[DFT (r2SCAN)] BaYCu₂Ga₂ [P3̄m1, trigonal], ε = +2.4% along [11̄00], all other strain components zero: avg. NN distance rNN = 2.824 Å, d_min(Ba–first shell) = 3.606 Å, maximum first-shell Ba–neighbour separation r_max = 3.917 Å
[hybrid DFT (HSE06)] CoGeTe [Pbca, orthorhombic], (0 0 1)-oriented surface, 16.5 Å thin film: avg. NN distance rNN = 2.391 Å, z_max − z_min of the slab's atomic positions = 14.91 Å, separation of the closest pair of atoms = 2.268 Å
[hybrid DFT (HSE06)] K₄TlInCl₆ [C2/m, monoclinic], (010) biaxial strain, ε∥ = +1.5%, ε⊥ = 0: avg. NN distance rNN = 3.203 Å, d_min(Cl–first shell) = 3.189 Å, maximum first-shell Cl–neighbour separation r_max = 3.270 Å
[DFT (r2SCAN)] Ti₄Mn₃Rh [P4/mmm, tetragonal], ε = -4.5% along [110], all other strain components zero: avg. NN distance rNN = 2.486 Å, d_min(Mn–first shell) = 2.448 Å, maximum first-shell Mn–neighbour separation r_max = 2.594 Å
[DFT (r2SCAN)] SnSi₄ [Imm2, orthorhombic], with the lattice vectors of GeSi₄: avg. NN distance rNN = 2.327 Å, ⟨dNN⟩ (Sn site, 4-fold coordination) = 2.495 Å
[DFT (PBEsol)] CdZnSn [P6₃mc, hexagonal], with the lattice vectors of MgZnSn: avg. NN distance rNN = 2.751 Å, ⟨dNN⟩ (Cd site, 14-fold coordination) = 3.241 Å
[HSE06+D3] TiAs₂S₆ [R3, rhombohedral], (0001) biaxial strain, ε∥ = +1.5%, ε⊥ = 0: avg. NN distance rNN = 2.200 Å, d_min(As–first shell) = 2.169 Å, maximum first-shell As–neighbour separation r_max = 2.346 Å
[DFT (r2SCAN)] Cu3I2ClBr6 [C2/m], on the lattice of Ag3I2ClBr6: avg. NN distance rNN = 2.614 Å, ⟨dNN⟩ (Cu site, 6-fold coordination) = 2.807 Å